Simulation summary

* Sc3In3ZrSe8 (space group R-3m), Sn on In's site, in the growth that favours it most: r²SCAN+rVV10 with HSE06 band edges defect formation energy at the valence band maximum (q = +1) 1.15 eV, defect formation energy at the valence band maximum (q = 0) 1.44 eV, defect formation energy at the valence band maximum (q = -1) 2.02 eV
* Sc3O4At (space group P4/mmm): DFT-r2SCAN volume 16 Å^3/atom